## Al3 Bi2 Ga1 P2 (space group C2, monoclinic)
HSE06 results
energy of mixing from Al2PBi and Ga2PBi in the I-42d structure: 2.071 meV/atom